Calculated properties

PBE0 predicts that okayamalite (Ca2B2SiO7) (+2% strain along the [100] axis, no transverse cell relaxation) has a calculated lowest direct bandgap of 8.378 eV.
r²SCAN gives HfGeO4(100) surface (P-42_1m) (6.9 Å thick) a calculated lowest direct bandgap of 3.856 eV.
optB88-vdW gives barium zirconium oxide (Ba4Zr3O10) (I4/mmm) a calculated lowest direct bandgap of 3.319 eV.
GW (G₀W₀@r²SCAN) predicts that C5H5Br2N (Pca2_1) (at p = 4.5 GPa) has a calculated lowest direct bandgap of 4.370 eV.
GLLB-SC gives ZnSnSSe (P6_3mc) a calculated lowest direct bandgap of 1.736 eV.
HSEsol gives beta-ZnMoO4(001) surface (4.9 Å thick) a calculated lowest direct bandgap of 4.869 eV. Measurements on bulk ZnMoO4 (wolframite, P2/c) find a band gap of 3.22 eV.
HSE predicts that lanthanum yttrium scandium oxide (La2YScO6) (P-6m2) (-1% [0001] uniaxial strain) has a calculated lowest direct bandgap of 3.036 eV, a strain energy of 2.128 meV per atom and a σ (uniaxial, tension positive) of -3.341 GPa.
HSE gives TlPS3 (Immm) a calculated lowest direct bandgap of 2.737 eV.
vdW-DF-cx gives Cd5SSe4 (I-4) a calculated lowest direct bandgap of 0.730 eV.
r²SCAN0+SOC predicts that RbPtO6Cl (P312) (-1% [0001] uniaxial strain) has a calculated lowest direct bandgap of 4.377 eV.
r²SCAN predicts that Cd2Zn2Se3Te (R3m) has a calculated lowest direct bandgap of 0.898 eV.
MVS predicts that gallium aluminum telluride (Ga2AlTe3) (C2/m) (+2.4% [010] uniaxial strain) has a calculated lowest direct bandgap of 1.870 eV.
DD-RSH-CAM predicts that scandium aluminum tungsten oxide (ScAlWO6) (P-31c) has a calculated lowest direct bandgap of 5.447 eV.
HSE predicts that magnesium mercury zinc selenide (MgHgZn3Se5) (Imm2) has a calculated lowest direct bandgap of 1.730 eV.
DD-RSH-CAM gives MgScNO (P4/mmm) (+1.2% [001] uniaxial strain) a calculated lowest direct bandgap of 2.335 eV.
r²SCAN predicts that B4P3Sb (Amm2) (+1.5% [100] uniaxial strain) has a calculated lowest direct bandgap of 0.777 eV.
HSE06+D3 gives ScSiSe3 (P-31m) (on the lattice of ScSiTe3) a calculated lowest direct bandgap of 2.245 eV, a G_VRH of 9.27 GPa, an E_VRH of 19.89 GPa, a C11 of 63.66 GPa, a C12 of 9.07 GPa and a C13 of -3.82 GPa.
DD-PBE0 predicts that Li6PO5I (F-43m) (biaxially strained by +3% in the (001) plane) has a calculated lowest direct bandgap of 8.047 eV.
DD-RSH-CAM predicts that Cd2GeSiN4 (I-4) (constrained to the Zn2GeSiN4 lattice) has a calculated lowest direct bandgap of 4.359 eV.
mBEEF gives intermetallic NaBaHgBi (F-43m) a calculated lowest direct bandgap of 0.914 eV.
HSE predicts that RbICl2 (P6_3/mmc) has a calculated lowest direct bandgap of 3.404 eV and a directionally averaged hole effective mass (harmonic mean) of 2.208 m₀.
HSE gives calcium tin sulfide (CaSn2S3) (P-3m1) (constrained to the CaSn2Se3 lattice) a calculated lowest direct bandgap of 1.186 eV.
HSE06+D3 gives hexagonal close-packed Ar a calculated lowest direct bandgap of 10.19 eV. Experiment gives Ar (fcc, Fm-3m) a band gap of 14.2 eV.
sX-LDA predicts that lead mercury zinc telluride (PbHg2ZnTe4) (I-4) has a calculated lowest direct bandgap of 1.468 eV.
HSE06+D3 gives AgBO2 (C2/c) a calculated lowest direct bandgap of 3.276 eV.
SCAN predicts that indium gallium aluminum nitride (In2GaAlN4) (I-4) has a calculated lowest direct bandgap of 1.327 eV.
HSE gives magnesium cadmium zinc oxide (Mg2CdZn3O6) (P3m1) (biaxially strained by -0.8% in the (10-10) plane) a calculated lowest direct bandgap of 3.029 eV.
LDA predicts that Mg4ZnO5 (Immm) (-2% biaxial strain in the (010) plane) has a calculated lowest direct bandgap of 3.760 eV.
mBJ gives WMo2S2Se4 (Cm) a calculated lowest direct bandgap of 1.468 eV.
HSE gives lead hafnium sulfide (PbHfS3) (R-3) (+2.25% shear, axes [11-20] and [0001]) a calculated lowest direct bandgap of 2.468 eV, a strain energy of 0.843 meV per atom and a shear stress of 0.475 GPa.
HSE predicts that Rb2Li2MgZnSe4 (C222) has a calculated lowest direct bandgap of 3.305 eV.
mBJ gives kesterite Cu2CdGeSe4 (I-4) a calculated lowest direct bandgap of 0.642 eV. Experiment gives Cu2CdGeSe4 (α, stannite type, I-42m) a band gap of 1.29 eV.